{"formula": "P21/c Ca3WO6(10-1) on P-4m2 AlGaAs2(100) [zincblende (110)]", "xc": "r²SCAN+rVV10 with HSE06 band edges", "valence offset (film less substrate) [eV]": -3.46, "conduction offset (film less substrate) [eV]": -0.586}
{"formula": "LaAsTe(001)/MgSiAs₂(110) interface", "xc": "r²SCAN+rVV10 with HSE06 band edges", "valence offset (film less substrate) [eV]": 0.54, "conduction offset (film less substrate) [eV]": -0.76}
{"formula": "HfS₂(0001)/SiC(111)B (F4̄3m) interface", "xc": "r²SCAN+rVV10 with HSE06 band edges", "valence offset (film less substrate) [eV]": -0.64, "conduction offset (film less substrate) [eV]": -1.02}
{"formula": "Cmc21 Si2N2O(110) on P4/mmm Ca3BN3(110)", "xc": "r²SCAN+rVV10 with HSE06 band edges", "valence offset (film less substrate) [eV]": -2.75, "conduction offset (film less substrate) [eV]": 2.61}
{"formula": "Ag₂BaSnS₄(001)/CdTe(110) interface", "xc": "r²SCAN+rVV10 with HSE06 band edges", "valence offset (film less substrate) [eV]": 0.186, "conduction offset (film less substrate) [eV]": 0.215}
{"formula": "Sr₄As₂O(001)/GaAs(100) interface", "xc": "r²SCAN+rVV10 with HSE06 band edges", "valence offset (film less substrate) [eV]": -0.720, "conduction offset (film less substrate) [eV]": -0.278}
{"formula": "trigonal La₂O₃(0001)/MnPS₃(001) interface", "xc": "r²SCAN+rVV10 with HSE06 band edges", "valence offset (film less substrate) [eV]": 0.595, "conduction offset (film less substrate) [eV]": 2.88}
{"formula": "SrMg₂N₂(101̄1)/trigonal SiO₂(101̄0) interface", "xc": "r²SCAN+rVV10 with HSE06 band edges", "valence offset (film less substrate) [eV]": 2.73, "conduction offset (film less substrate) [eV]": -2.19}
{"formula": "GaP(110)/LiZnP(110) interface", "xc": "r²SCAN+rVV10 with HSE06 band edges", "valence offset (film less substrate) [eV]": -0.444, "conduction offset (film less substrate) [eV]": -0.0837}
{"formula": "BeO(101̄0)/BaCO₃(100) interface, fit 2", "xc": "r²SCAN+rVV10 with HSE06 band edges", "valence offset (film less substrate) [eV]": -0.994, "conduction offset (film less substrate) [eV]": 2.34}
{"formula": "SnTe(100)/KAs(001) interface", "xc": "r²SCAN+rVV10 with HSE06 band edges", "valence offset (film less substrate) [eV]": 0.518, "conduction offset (film less substrate) [eV]": -0.573}
{"formula": "CdZnTe₂(100) [zincblende (110)]/ZnSe(110) interface", "xc": "r²SCAN+rVV10 with HSE06 band edges", "valence offset (film less substrate) [eV]": 0.636, "conduction offset (film less substrate) [eV]": -0.176}
{"formula": "Pa-3 FeS2(100) on F-43m BeSe(110)", "xc": "r²SCAN+rVV10 with HSE06 band edges", "valence offset (film less substrate) [eV]": -0.403, "conduction offset (film less substrate) [eV]": -1.50}
{"formula": "Fm-3m NaF(100) on Immm K2PtS2(001)", "xc": "r²SCAN+rVV10 with HSE06 band edges", "valence offset (film less substrate) [eV]": -5.03, "conduction offset (film less substrate) [eV]": 1.40}
{"formula": "Fd-3m La2Zr2O7(110) on F-43m ErNiSb(110)", "xc": "r²SCAN+rVV10 with HSE06 band edges", "remark": "4f levels left out", "valence offset (film less substrate) [eV]": -4.47, "conduction offset (film less substrate) [eV]": 0.675}
{"formula": "R-3c Ga2O3(10-11) on P42/mnm SnO2(100)", "xc": "r²SCAN+rVV10 with HSE06 band edges", "valence offset (film less substrate) [eV]": 0.63, "conduction offset (film less substrate) [eV]": 2.42}
{"formula": "Immm LiC(101) on Pnma La2TiO5(100)", "xc": "r²SCAN+rVV10 with HSE06 band edges", "valence offset (film less substrate) [eV]": -0.31, "conduction offset (film less substrate) [eV]": -0.77}
{"formula": "ScF₃(110)/SrTiO₃(110) interface, fit 2", "xc": "r²SCAN+rVV10 with HSE06 band edges", "valence offset (film less substrate) [eV]": -3.62, "conduction offset (film less substrate) [eV]": 1.84}
{"formula": "CaIn₂P₂(0001)/Rb₂Te(111) interface", "xc": "r²SCAN+rVV10 with HSE06 band edges", "valence offset (film less substrate) [eV]": 2.52, "conduction offset (film less substrate) [eV]": 1.15}
{"formula": "P-3m1 BaMg2As2(0001) on P63mc GaN(11-20)", "xc": "r²SCAN+rVV10 with HSE06 band edges", "valence offset (film less substrate) [eV]": 0.82, "conduction offset (film less substrate) [eV]": -0.80}
{"formula": "GaAs(110)/ZnSiAs₂(110) interface", "xc": "r²SCAN+rVV10 with dielectric-dependent hybrid r²SCAN band edges", "remark": "not checked against measurements", "valence offset (film less substrate) [eV]": 0.13, "conduction offset (film less substrate) [eV]": -0.29}
{"formula": "ZrSe₂(0001)/CsHgF₃(100) interface", "xc": "r²SCAN+rVV10 with HSE06 band edges", "valence offset (film less substrate) [eV]": 0.27, "conduction offset (film less substrate) [eV]": -1.22}
{"formula": "Fm-3m ScN(100) on F-43m ZnTe(100)", "xc": "r²SCAN+rVV10 with HSE06 band edges", "valence offset (film less substrate) [eV]": 0.06, "conduction offset (film less substrate) [eV]": -1.06}
{"formula": "FeAs₂(001)/cubic HfO₂(111) interface", "xc": "r²SCAN+rVV10 with HSE06 band edges", "valence offset (film less substrate) [eV]": 2.73, "conduction offset (film less substrate) [eV]": -1.38}